1. CSe2 (carbon diselenide) in P42/mnm, tetragonal, at 4 gigapascals: HSE06+D3 (V − V_0)/V_0 -34.08 %